DFT results

Within DFT-LDA, zinc-blende lead telluride is found to have a conventional cell volume of 363.3 Å³ and a number of atoms in the cell of 8.

Pd2Al (space group Pnma) was studied in PET-OMat-S (machine-learned potential), where its volume of the conventional unit cell equals 176.6 Å³ and its number of formula units Z equals 4.

Within optB88-vdW, α-dicobalt silicide is found to have a unit cell volume of 127.9 Å³, a number of atoms in the cell of 12 and a volume per atom of 10.66 Å³.

Ni3Mo (space group Pm-3n) was studied in PET-OMat-S (machine-learned potential), where its unit-cell volume (Z = 2) equals 96.62 Å³.

Cu2Br3Cl (space group Pm) was studied in BEEF-vdW (remark: doubtful: it relaxed to a cell whose proportions differ from the given one's by over 8%), where its cell volume V equals 172.3 Å³, its number of formula units Z equals 1 and its volume per atom equals 28.71 Å³.

Zr2Ge (space group I4/mcm) was studied in rev-vdW-DF2, where its cell volume V equals 242.1 Å³ and its number of atoms in the cell equals 12.

Pb4AtI7 (space group Cm) was studied in rVV10, where its unit cell volume equals 1035 Å³ and its number of atoms in the cell equals 24.

AlSiGeTaO8 (space group I-4m2) was studied in DFT-LDA, where its unit cell volume equals 237.6 Å³ and its number of formula units Z equals 2.

TlNa2Br3 (space group Immm) was studied in PET-OMat-S (machine-learned potential), where its conventional cell volume (12 atoms) equals 380.7 Å³.

RbSO3Br (space group P-3m1) was studied in r²SCAN, where its unit cell volume equals 355.1 Å³ and its number of atoms in the cell equals 12.

Within HSE06+D3(BJ), GeSn2S3Se3 (space group R3) is found to have a cell volume V (hexagonal axes, Z = 3) of 597.4 Å³.

Within r²SCAN, V4Ti5C6 (space group C2/m) is found to have a cell volume V (Z = 6) of 995.4 Å³.

Within r2SCAN+rVV10, HgAg2SiSe2S2 (space group P1) is found to have a cell volume of 185.9 Å³ and a number of atoms in the cell of 8.

Within r²SCAN, LaPdIn2Si (space group Imm2) is found to have a volume of the conventional unit cell (10 atoms) of 222.1 Å³.

ErRhGe (space group Pnma) was studied in r²SCAN, where its conventional cell volume (Z = 4) equals 218.3 Å³.

Hf2LaKO6 (space group P4/mmm) was studied in GGA-PBEsol, where its cell volume (10 atoms) equals 135.8 Å³ and its volume per atom equals 13.58 Å³.

Within optB88-vdW, Tl5Cl2Br3 (space group C2/m) is found to have a conventional cell volume of 723.8 Å³ and a number of formula units Z of 2.

Within r²SCAN, Li3BN2 (space group P42/mnm) is found to have a unit cell volume (Z = 2) of 111.2 Å³.

Within r2SCAN+rVV10, Ta3MnTe8 (space group R3m) is found to have a cell volume (hexagonal axes, Z = 3) of 979.9 Å³ and a volume per atom of 27.22 Å³.

Within r²SCAN, Ti2CsCP (space group P4mm) is found to have a conventional cell volume of 123.1 Å³ and a number of formula units Z of 1.

V2PdCuS4 (space group P312) was studied in r²SCAN, where its conventional cell volume equals 381.7 Å³ and its number of atoms in the cell equals 24.

BaCaO4 (space group C2/m) was studied in r2SCAN+rVV10, where its unit cell volume equals 176.5 Å³ and its number of formula units Z equals 2.

TaNbC (space group P-3m1) was studied in MACE-MPA-0 (machine-learned potential), where its unit-cell volume (6 atoms) equals 83.44 Å³.

Within r2SCAN+U, BaBi3Fe3TiO12 (space group R3) is found to have a unit cell volume (hexagonal axes) of 763.8 Å³ and a number of formula units Z of 3.

Al5ScN6 (space group P31m) was studied in PET-OMAD-S (machine-learned potential), where its unit cell volume (12 atoms) equals 132.0 Å³.

TiCo2Si2 (space group I4/mmm) was studied in r²SCAN, where its unit cell volume equals 125.6 Å³ and its number of formula units Z equals 2.

SrGeF6 (space group Fm-3m) was studied in PET-MAD-S 1.6 (machine-learned potential), where its unit cell volume equals 597.2 Å³ and its number of formula units Z equals 4.

CuBiCs2Br6 (space group Fm-3m) was studied in r²SCAN, where its unit cell volume equals 1350 Å³ and its number of atoms in the cell equals 40.

AgIn2 (space group R3m) was studied in GGA-PBE, where its unit cell volume (hexagonal axes, Z = 3) equals 214.9 Å³ and its volume per atom equals 23.88 Å³.

Within r²SCAN, RuTa2Zr (space group P4mm) is found to have a cell volume V (Z = 1) of 71.10 Å³.

Within SevenNet-0 (machine-learned potential), Hf6TiMnPd4 (space group I4mm) (remark: not the ground state) is found to have a cell volume V of 444.3 Å³, a number of formula units Z of 2 and a volume per atom of 18.51 Å³.

Nb2CSn MAX phase (space group P63/mmc) was studied in SCAN, where its unit-cell volume (8 atoms) equals 125.8 Å³.